We ran r2SCAN on HoNiSi2 (Cmcm) and found that its Tc for a Coulomb pseudopotential of 0.10 with 4f moments neglected is 0.74 K and its Tc for a Coulomb pseudopotential of 0.16 with 4f moments neglected is 0.00 K.